Simulation summary

According to HISS, Ru4IrNiAl6 [P4mm] has an electronic density of states near the Fermi level (within about 0.4 eV) of 0.325 states/eV per atom.
According to LDA, a substitutional Sc impurity at the Nb site (site 2 of 3) in Nb3WS8 [No. 8] (1 out of 9) has an electronic density of states near the Fermi level (within about 0.4 eV) of 0.518 states/eV per atom.
According to rVV10, a substitutional In impurity at the Sn site (site 2 of 2) in ZrNbSn2S8 [No. 6] (1 out of 8) has an electronic density of states near the Fermi level (within about 0.4 eV) of 0.215 states/eV per atom.
At the r2SCAN level, Au3In2Sb2 [No. 2] shows an electronic density of states near the Fermi level (within about 0.4 eV) of 0.359 states/eV per atom.